Compound; Space group; Theory; Result
wurtzite GaAs; -; GFN1-xTB (tight binding); cell volume (Z = 2) 96.27 Å³
ZrSeTe; P3m1; rVV10; "volume of the unit cell 86.29 Å³; number of atoms in the cell 3"